Simulation summary

InSbTe3 (R3m) was studied in HSE06, where its calculated least direct gap equals 0.87 eV and its calculated band gap with spin-orbit coupling equals 0.14 eV.

Within r2SCAN, Cs2LiCu3F12 (R-3m) is found to have a calculated least direct gap of 1.00 eV.